Simulation summary

We ran r2SCAN on La$_4$CuAl in #11 and found that its nearest-neighbour La–Cu distance is 2.79 Å and its nearest-neighbour La–Al distance is 3.25 Å. When YZr$_3$Ru$_4$ in #166 is calculated with r2SCAN, the ħω_p is 5.03 eV, the Fermi velocity v$_F$ (rms) is 8.06 ×10⁵ m/s, the ρλ is 16.4 ×10⁻¹⁶ Ω m², the lowest plasma frequency ω$_p$ is 5.02 eV, the maximum Drude plasma frequency is 5.04 eV and the resistivity × MFP along the best axis is 16.4 ×10⁻¹⁶ Ω m². We ran r2SCAN on MgHfPt$_2$Al$_2$ in #164 and found that its principal EFG component V$_{zz}$ at the Al site is 4.37 ×10²¹ V/m², its EFG asymmetry (Al) is 0.00, its modulus of the aluminum nuclear quadrupole coupling e²Qq/h is 15.5 MHz and its Al NQR frequency ν$_{NQR}$ (highest line) is 4.64 MHz. We ran PBEsol on TiNb3C2P2 in P3m1 and found that its lowest zone-center optical phonon frequency (negative if imaginary) is 134.4 cm^-1. When Na4MgU3N8 in R-3m is calculated with r2SCAN, the volume is 14 A^3/atom. We ran PBE0 on a germanium–hafnium defect pair (Ge$_{In}$–Hf$_{In}$) in bixbyite diindium trioxide in #206 and found that its E$_b$ (Ge$_{In}^{•}$ + Hf$_{In}^{•}$ -> (Ge$_{In}$–Hf$_{In}$)$^{••}$, isolated defects minus complex) is -0.30 eV. We ran r2SCAN on CaZnSi2 in Cmcm and found that its 3d-projected local density of states at the Fermi level per eV per calcium atom is 0.25, its 3d-projected local density of states at the Fermi level per eV per zinc atom is 0.012 and its 3p-projected local density of states at the Fermi level per eV per silicon atom is 0.27. We ran r2SCAN on Zr$_3$C(0001) in #166 (top layer Zr, then Zr and C) and found that its work function Φ is 4.2 eV. We ran mTASK on copper on the magnesium site (Cu$_{Mg}$) (site 1 of 3) in Mg$_3$Ga$_2$SnO$_8$ in #8 (1 out of 6) and found that its M$_{tot}$ per cell is 1 μ_B and its maximum site-projected spin moment is 0.738 μ_B. We ran HSE06 on ReSbO$_2$F$_8$ in #14 and found that its theoretical E$_g$ (direct) is 5.64 eV, its theoretical SOC-corrected band gap is 5.44 eV and its theoretical minimum direct band gap with spin-orbit coupling is 5.49 eV. When TbErNCl$_3$ in #12 is calculated with r²SCAN+rVV10, the electron density-of-states effective mass is 1.5 m_0, the effective conduction band density of states (300 K) is 4.8e+19 cm⁻³, the CB1–CB2 separation is 1.46 eV, the effective mass (holes) is 2.3 m_0, the density-of-states mass m$_d$* for holes is 7.9 m_0 and the VB effective density of states at 300 K is 5.6e+20 cm⁻³. We ran r²SCAN with spin-orbit coupling on AgPSe in Pnma and found that its E$_{inv}$ (r2SCAN, negative for inverted bands) is -0.23 eV. We ran HSE06+SOC on electrons in Lu(SeO3)F in P21/m and found that its S at carrier concentration 1e+18 cm⁻³ and T = 900 K is -711 μV/K, its S at carrier concentration 1e+19 cm⁻³ and T = 900 K is -513 μV/K, its S at carrier concentration 1e+20 cm⁻³ and T = 900 K is -317 μV/K and its S at carrier concentration 1e+21 cm⁻³ and T = 900 K is -139 μV/K. We ran r²SCAN+U on RaV2(P2O7)2 in P-1 and found that its average Bader volume per Ra atom is 29.0 Å³, its average Bader volume per V atom is 7.9 Å³, its average Bader volume per P atom is 2.8 Å³ and its average Bader volume per O atom is 15.5 Å³. We ran r²SCAN+U on Na$_2$MnPd$_2$O$_6$ in #12 and found that its formation energy from the elements is -1.3 eV atom⁻¹. We ran r2SCAN on CuAu-type NbIr and found that its imaginary part of the dielectric constant due to interband transitions at 3 eV is 28 and its imaginary part of the dielectric constant due to interband transitions at 5 eV is 14. We ran r2SCAN on Na$_2$Pd$_3$O$_4$ in #71 and found that its highest polar LO phonon frequency is 607 cm^-1. When a substitutional lead impurity at the magnesium site (Pb_Mg) in double perovskite UMgBa₂O₆ (substitution level 1/4) is calculated with PBEsol, the unit-cell parameter a is 8.481 Å, the average of the 6 shortest interatomic distances from the doping site is 2.363 Å and the change in average atomic volume is 5.165 %. When ThPt$_2$B$_2$C in #139 is calculated with r2SCAN, the net spin moment is 0.0 Bohr magnetons per atom. When ZrCrGe in #62 is calculated with r2SCAN, the T$_{MF}$ is 1640 K, the paramagnetic Curie–Weiss temperature is -1470 K and the spin wave (SW) bandwidth W$_{SW}$ is 334 meV. We ran HISS on CoAu5In2 in Pm and found that its theoretical VBM–CBM gap is 0.0 eV. When CdCo$_2$Br$_6$ in #12 is calculated with HSE06, the theoretical VBM–CBM gap is 3.7 eV. When In4B2N5As in P3m1 is calculated with rev-vdW-DF2, the theoretical VBM–CBM gap is 0.0 eV. When ZrRhIrAl in #216 is calculated with r2SCAN, the density of states at the Fermi level with spin-orbit coupling is 0.66 per eV per atom and the cohesive energy E$_c$ including the spin-orbit interaction is 6.20 eV atom⁻¹. When Ca2HfVO6 in P21/c is calculated with r²SCAN+U, the shear modulus of elasticity is 97.3 GPa, the E-modulus is 248 GPa, the Poisson ratio (ν) is 0.27, the ρ is 5.74 g/cc, the bulk modulus (K) is 181 GPa and the universal anisotropy index (5G_V/G$_R$ + K$_V$/K$_R$ − 6) is 0.16. When NiRh$_4$Zn in #12 is calculated with r2SCAN, the net spin moment is 0.4 Bohr magnetons per atom. We ran r2SCAN on CsRbPtF6 in P-31c and found that its m$_h$ (∥ ab) is 41 m_0 and its effective hole mass along the crystallographic c axis is 22 m_0. When interstitial H in Ge2SeS in Pmc21 (in the growth that favours it most) is calculated with r²SCAN+rVV10 with HSE06 band edges (remark: further charges may be stable), the formation energy (E$_F$ = E$_g$/2) is 1.61 eV. When Cs$_2$HgGeTe$_4$ in #121 is calculated with r²SCAN+rVV10 shifted to the HSE06 gap, the theoretical E$_{onset}$ − E$_g$ is 0.61 eV, the E$_{onset}$ (direct absorption, α = 10/μm) is 2.18 eV, the 589 nm absorption coefficient due to k-conserving transitions is 7.7 per μm and the maximum theoretical PV efficiency for a 0.5-micrometer-thick absorber (direct absorption only) is 17.3 %. We ran r2SCAN on Ag$_2$Ga$_2$Al$_3$ in #2 and found that its Ag 4d electron count per atom (filled states) is 9.7, its occupied Ag 4d band center relative to the Fermi level is -5.80 eV, its Ga 4s electron count per atom (filled states) is 1.2, its occupied Ga 4s band center relative to the Fermi level is -5.90 eV, its Ga 4p electron count per atom (filled states) is 2.2 and its occupied Ga 4p band center relative to the Fermi level is -4.22 eV. When an atomically thin sheet of Pb$_2$SeTe (fixed Sn$_2$SeTe cell) is calculated with HSE06 (remark: doubtful), the electron affinity χ is 3.3 eV. When Sc$_3$Ru$_2$RhGa$_3$ in #189 is calculated with r2SCAN, the ħω_p is 3.19 eV, the Fermi velocity v$_F$ (rms) is 3.35 ×10⁵ m/s, the ρλ is 18.2 ×10⁻¹⁶ Ω m², the lowest plasma frequency ω$_p$ is 3.17 eV, the maximum Drude plasma frequency is 3.25 eV and the resistivity × MFP along the best axis is 15.2 ×10⁻¹⁶ Ω m².